DFT results

[r2SCAN, against HSE06's band edges] tetragonal Sr2HfO4 (P42/ncm), N_O center: classical capture barrier = 0.74 eV